Al2Mn3B2 [P2/m] by r²SCAN -> unit cell volume 151.1 Å³, number of atoms in the cell 14
ZrSn2PtSe8 [P2/m] by PET-OMat-S+D3(BJ) (machine-learned potential) -> unit cell volume (Z = 1) 293.0 Å³, volume per atom 24.42 Å³
GaMoNbSc [Cmm2] by r²SCAN -> unit cell volume 140.7 Å³, number of atoms in the cell 8
Al2Ni3Mn [P4/mmm] by GGA-PBEsol -> unit cell volume (6 atoms) 70.55 Å³
Co5IrWTa [Amm2] by r2SCAN+rVV10 -> unit cell volume 191.2 Å³, number of formula units Z 2, volume per atom 11.95 Å³
Sc(HCO2)3 [R-3c] by r2SCAN+rVV10 -> unit cell volume (hexagonal axes, Z = 6) 838.5 Å³, volume per atom 10.75 Å³
Cu4SnTe4 [P-1] by r2SCAN+rVV10 -> unit cell volume (54 atoms) 1364 Å³
AlGaSb2 [P-4m2] by GGA-PBE -> unit cell volume 120.5 Å³, number of atoms in the cell 4
Sc2AsTe [P63/mmc] by GGA-PBEsol -> unit cell volume (Z = 2) 175.8 Å³, volume per atom 21.98 Å³
Ga3Sr3Si2SbO14 [P321] by SevenNet-0 (machine-learned potential) -> unit cell volume 313.4 Å³, number of formula units Z 1
RbPO2F2 [Pnma] by r²SCAN -> unit cell volume 401.3 Å³, number of formula units Z 4
AlSc2N3 [Immm] by DFT-LDA -> unit cell volume (Z = 2) 120.2 Å³